DFT results

crystal & space group & functional & remark & magnetic moment per formula unit [μB] \\
\hline
Ni$_8$Al$_{15}$SiO$_{32}$ & Cmm2 & r2SCAN & the magnetic order is undecided & 7.00 \\